Calculated properties

r2SCAN+rVV10 run on PtSe2(0001) [P-3m1] grown on InGaSb2(100) [P-4m2] [zincblende (110)] finished: minimum distance across the interface d_min = 3.12 Å, potential step due to the interface dipole = 0.39 eV
r2SCAN+rVV10 run on NbP(001) [I41md] grown on PbTe(100) [Fm-3m] finished: minimum distance across the interface d_min = 2.87 Å